formula, space group, theory, result
monoclinic copper(II) hypophosphite, "P2_1/c, monoclinic", r2SCAN+rVV10, bulk elastic modulus 23 GPa
"amorphous Se-Ge-As (26 at.% Ge and 20 at.% As, balance Se)", -, a learned potential, density ρ 4.251 g/cm^3; number of atoms per unit volume 33.461 atoms/nm³; average number of nearest neighbors per atom 2.731
tetragonal Y5Cu4In, "P4/mmm, tetragonal", r2SCAN, cell volume per atom 21.9 Å³/atom
orthorhombic lithium superoxide, -, r2SCAN, "root-mean-square displacement of lithium atoms along a at 298 K 0.117 angstrom; Li rms displacement from equilibrium along b, ⟨u_b²⟩^(1/2), at 298 K 0.112 angstrom; root mean square atomic displacement (Li, ∥ c, 298 K) 0.130 angstrom; root-mean-square displacement of oxygen atoms along a at 298 K 0.091 angstrom; O rms displacement from equilibrium along b, ⟨u_b²⟩^(1/2), at 298 K 0.093 angstrom; root mean square atomic displacement (O, ∥ c, 298 K) 0.124 angstrom"